Computed values

[r²SCAN] Ti2NbBi (space group No. 131) (remark: with spin-orbit coupling): formation energy with respect to competing phases = 87 meV/atom
[r²SCAN] Cs2Zr27Bi18N18 (space group No. 187) (remark: with spin-orbit coupling): formation energy with respect to competing phases = 93 meV/atom
[HSE06] Fe2GeO5 (space group No. 26): formation energy with respect to competing phases = 76 meV/atom
[r²SCAN] Ta2Fe3AlSb (space group No. 62): formation energy with respect to competing phases = 101 meV/atom
[r²SCAN] Au2GaSi2 (space group No. 11): formation energy with respect to competing phases = 11 meV/atom
[r²SCAN] Pt5SiSb (space group No. 123) (remark: with spin-orbit coupling): formation energy with respect to competing phases = 57 meV/atom
[r2SCAN+rVV10] LuTe3 (space group No. 63) (remark: with spin-orbit coupling): formation energy with respect to competing phases = 34 meV/atom